DFT results

Nb2PdSe6 (space group C2/m) / r2SCAN+rVV10 / energy cost of exfoliation per unit area (ΔE_exf) 22.99 meV/Å^2